Within DFT-PBEsol, trigonal Ce$_{2}$YScO$_{6}$ (P3m1) is found to have a volume of the unit cell (10 atoms) of 135.1 Å³.
Within DFT-r2SCAN, Ba2Pb (Pnma) is found to have a volume of the unit cell (12 atoms) of 544.1 Å³.
Lu2ScS4 (Cm) was studied in SevenNet-l3i5 (machine-learned potential), where its volume of the unit cell (Z = 2) equals 309.9 Å³ and its volume per atom equals 22.14 Å³.
monoclinic BaLa$_{8}$Ir$_{4}$ (C2/m) was studied in MACE-MPA-0 (machine-learned potential), where its volume of the unit cell (26 atoms) equals 930.9 Å³.
Within PBEsol+D3(BJ), tetragonal MgAu$_{2}$GeS$_{4}$ (I$\bar{4}$) is found to have a volume of the unit cell of 335.0 Å³ and a number of formula units Z of 2.
Within GFN1-xTB (tight binding), B5N3As2 (R3m) is found to have a volume of the unit cell (hexagonal axes, Z = 3) of 265.2 Å³.
WMoO6 (P21/m) was studied in SevenNet-0 (machine-learned potential), where its volume of the unit cell (16 atoms) equals 232.4 Å³ and its volume per atom equals 14.53 Å³.
Within PET-OMat-S (machine-learned potential), trigonal YScAlN$_{3}$ (P3m1) is found to have a volume of the unit cell of 69.21 Å³ and a number of formula units Z of 1.
Within r²SCAN+rVV10, rhombohedral InSnNb$_{2}$S$_{4}$ (R$\bar{3}$m) is found to have a volume of the unit cell (hexagonal axes, Z = 6) of 994.6 Å³.
Within PET-OMat-S (machine-learned potential), hexagonal Sc$_{2}$InSe (P6$_{3}$/mmc) is found to have a volume of the unit cell of 182.7 Å³ and a number of atoms in the cell of 8.
Hf3NiPt2 (Pnma) was studied in DFT-r2SCAN, where its volume of the unit cell equals 427.7 Å³ and its number of formula units Z equals 4.
Within SevenNet-l3i5 (machine-learned potential), monoclinic LaSc$_{5}$O$_{9}$ (Cm) is found to have a volume of the unit cell (30 atoms) of 367.5 Å³ and a volume per atom of 12.25 Å³.
Within DFT-r2SCAN, Heusler Co2MnGa (Fm-3m) is found to have a volume of the unit cell of 182.9 Å³ and a number of atoms in the cell of 16.
Al2SeSTe (Cc) was studied in DFT-PBEsol (remark: doubtful: two programs disagree under PBEsol), where its volume of the unit cell (Z = 4) equals 527.2 Å³.
Within PET-MAD-S 1.6 (machine-learned potential), monoclinic TiNbAl$_{4}$ (P2) is found to have a volume of the unit cell (Z = 3) of 297.3 Å³.
Within r²SCAN+rVV10, tetragonal MgMnSn (P4/nmm) is found to have a volume of the unit cell (6 atoms) of 124.0 Å³.